Simulation summary

r2SCAN gives InGa2AlBi2Sb2 [Fmm2] a unit cell volume of 1026 Å³ and a number of formula units Z of 4.

r2SCAN gives Sc2CoGe6 [C2/m] a unit cell volume of 626.0 Å³ and a number of atoms in the cell of 36.

r2SCAN gives AuAg2In [I4/mmm] a unit cell volume (8 atoms) of 146.9 Å³ and a volume per atom of 18.36 Å³.

r2SCAN gives Li2LaYSe4 [P2/m] a unit cell volume of 197.4 Å³, a number of formula units Z of 1 and a volume per atom of 24.67 Å³.